- O6 Ti2 Zr1 (Cm, no. 8), valence-band holes: r2SCAN + spin-orbit coupling Seebeck coefficient at 600 K and a carrier concentration of 1e+18 cm⁻³ 846 μV K⁻¹, Seebeck coefficient at 600 K and a carrier concentration of 1e+19 cm⁻³ 648 μV K⁻¹, Seebeck coefficient at 600 K and a carrier concentration of 1e+20 cm⁻³ 450 μV K⁻¹, Seebeck coefficient at 600 K and a carrier concentration of 1e+21 cm⁻³ 252 μV K⁻¹